Computed values

Q: What does r²SCAN give for Ag3(SeO4)F (P-43m)?
A: The cell volume is 132.9 Å³ and the number of atoms in the cell is 9.

Task: estimate the PBEsol result for Na2SeS (P63mc).
Answer: cell volume 185.1 Å³ and number of formula units Z 2

Q: What does r2SCAN+D3(BJ)-ATM give for RbLi2YCl6 (R-3)?
A: The cell volume (hexagonal axes) is 860.5 Å³ and the number of atoms in the cell is 30.

Task: estimate the optPBE-vdW result for Y2Fe2In (Cmmm).
Answer: cell volume 209.9 Å³, number of atoms in the cell 10 and volume per atom 20.99 Å³

Q: What does r2SCAN0 give for antifluorite Na2Te?
A: The cell volume is 383.9 Å³ and the number of atoms in the cell is 12.

Q: What does optPBE-vdW give for Ag2ZnSiS4 (I-42m)?
A: The cell volume (16 atoms) is 344.8 Å³.

Q: What does PBE give for Cs3ScCl6 (Fm-3m)?
A: The cell volume is 1545 Å³ and the number of atoms in the cell is 40.

Task: estimate the LDA result for In2PCl (P-6m2).
Answer: cell volume 244.5 Å³, number of formula units Z 2 and volume per atom 30.57 Å³

Task: estimate the PBEsol result for LiTi2B2H2 (R-3m).
Answer: cell volume (hexagonal axes, Z = 3) 185.2 Å³

Task: estimate the PBE result for YGa2N3 (Immm).
Answer: cell volume 139.2 Å³, number of formula units Z 2 and volume per atom 11.60 Å³

Task: estimate the PET-OMat-S (machine-learned potential) result for TiNbMn2Fe2 (Cmc21).
Answer: cell volume 305.8 Å³ and number of formula units Z 4

Q: What does r²SCAN give for RhF6 (R-3)?
A: The cell volume (hexagonal axes, Z = 3) is 292.1 Å³ and the volume per atom is 13.91 Å³.